Computed values

With r²SCAN, we obtain for SrZrSi3O9 (P-6c2) (at 600 K) a median phonon mean free path for heat conduction of 9.2 nm, a median heat-carrier speed of 3.1 km/s and a median phonon lifetime (heat-carrying modes) of 2.5 ps.
With r2SCAN+rVV10, we obtain for amorphous Sb28Ge10Se52S10 (remark: a learned potential made the glass; its conductivities tend to be high) a Cahill-Watson-Pohl minimum thermal conductivity at T = 300 K of 0.26 W/(m K), a high-temperature limit of the Cahill-Pohl minimum thermal conductivity of 0.26 W/(m K), a longitudinal sound velocity of 2.19 km/s and a shear-wave velocity V_S of 1.18 km/s.
With r2SCAN+rVV10, we obtain for BaY₂Se₄ (Pnma) an electron mass parallel to the b-axis of 0.29 mₑ, an electron effective mass m_e* along the c direction of 0.64 mₑ and a conduction-band effective mass along a of 1.1 mₑ.
Calculations on BaPo(BO₃)₂ (R3̄) with r²SCAN yield a per-atom electron population of the occupied O(2p) states of 5.0 and a mean energy of the filled oxygen 2p states measured from the valence band edge of -3.03 eV.